When SrPt2CuAl (I-4m2) is calculated with DFT-r2SCAN, the formation energy is -0.75 eV/atom.
When LiSc2TaO6 (R3) is calculated with r2SCAN+SOC, the r2SCAN gap with the coupling is 4.67 eV.